Simulation summary

| formula | symmetry | system | theory | binding energy from the Fermi level [eV] | binding energy shift [eV] | initial state part of the shift [eV] | screening part of the shift [eV] |
|---|---|---|---|---|---|---|---|
| L21 MnRu2Si | - | Ru 3d core level, reference: ruthenium, in space group 194 | r²SCAN | 279.67 | -0.33 | -0.50 | 0.16 |
| pentatungsten trisilicide | I4/mcm | W 4f core level, reference: tungsten, in space group 229 | r²SCAN | 31.35 | -0.05 | 0.15 | -0.20 |
| La2Ni3Si2 | P2_1/c | Si 2p core level, reference: silicon, in space group 227 | r²SCAN | 98.23 | -0.56 | -0.22 | -0.34 |